## rhombohedral Cd5Zn2Se2Te5 (R3m, no. 160)
r2SCAN results
unit-cell volume (hexagonal axes): 1323 Å³
number of atoms in the cell: 42

## monoclinic Mg-Ag-In compound MgAg4In (C2/m, no. 12)
r2SCAN results
volume of the conventional unit cell (12 atoms): 218.4 Å³

## cubic Co-Ga-Al compound Co3Ga3Al4 (Im-3m, no. 229)
PBE results
unit cell volume (Z = 4): 599.2 Å³

## orthorhombic Li2ClBr (Pmc21, no. 26)
PET-OMat-S (machine-learned potential) results
volume of the unit cell: 185.2 Å³
number of formula units Z: 2

## Hf2Zr2NbN5 (R-3m)
rSCAN results
volume of the conventional unit cell (hexagonal axes, 30 atoms): 346.2 Å³

## orthorhombic strontium iron oxide (Sr2Fe2O5) (Ima2, no. 46)
PBE results
volume of the unit cell (36 atoms): 495.4 Å³

## Y2Re3Si5 (P4/mnc)
r2SCAN results
unit cell volume (Z = 4): 661.6 Å³

## tetragonal titanium tin oxide (TiSnO4) (I41md, no. 109)
r2SCAN results
volume of the conventional unit cell: 270.5 Å³
number of formula units Z: 4